First-principles data

MgGeP2 [Amm2] by PET-OMat-S (machine-learned potential) -> unit cell volume 738.6 Å³, number of atoms in the cell 32
Ag4CuPt [C2/m] by EAM (force field) -> volume of the unit cell 187.1 Å³, number of atoms in the cell 12
L12 NbRu3 [Pm-3m] by PBEsol -> cell volume V 57.09 Å³, number of atoms in the cell 4
GaB3N2Sb2 [Pmm2] by rVV10 -> unit cell volume (Z = 1) 128.1 Å³
Sr2NaO6At [Fm-3m] by r2SCAN -> unit-cell volume (Z = 4) 568.7 Å³
SnInAgO4 [I-4] by r2SCAN -> volume of the unit cell (Z = 2) 254.8 Å³
β′-AgMg by PET-OMAD-S (machine-learned potential) -> unit cell volume 35.30 Å³, number of formula units Z 1, volume per atom 17.65 Å³
HgMg4Se2Te3 [R3m] by SevenNet-0 (machine-learned potential) -> cell volume (hexagonal axes) 954.6 Å³, number of formula units Z 3, volume per atom 31.82 Å³